Computed values

Compound	Theory	Result
Li(110) grown on LaMg₃(110)	r²SCAN+rVV10	work of separation 1.28 J/m²; shortest distance across 2.88 Å; contact potential -0.373 eV
cubic GaN(110) grown on RuSi(110)	r²SCAN+rVV10	work of separation 2.77 J/m²; shortest distance across 1.73 Å; interface dipole -1.25 eV